rhombohedral Ti7In4 (R-3m)
functional: EV93
remark: another spin order may be lower
net magnetic moment: 2.15 μB/formula unit

Pr2FeAlO6 (I4/mmm)
functional: r²SCAN
remark: 4f moments left out
net moment: 0.00 μB/formula unit